Laboratory data

formula & method & unit cell volume [Å³] \\
\hline
Pu (ε, bcc, Im-3m, 2 atoms per cell) & experiment & 48.02 \\
MgNi2 (C36, MgNi2 type, P63/mmc, Z = 8) & experiment & 316 \\